Simulation summary

## rhombohedral Co2Ir3 (0001) (space group #166), Ir-terminated, with Co, Ir and Co beneath
r2SCAN results
electron work function: 5.40 eV